Computed values

rock-salt MnO (Fm-3m) by PW91 (remark: not the ground state) -> magnetic moment per formula unit 4.73 μB
MnFeF5 (Cc) by r2SCAN+U -> magnetic moment per formula unit 0.00 μB
KInF<sub>3</sub> (P-1) by r²SCAN -> magnetic moment per formula unit 0.00 μB
NaCl-type PuP by r²SCAN (remark: the magnetic order is undecided) -> magnetic moment per formula unit 5.0 μB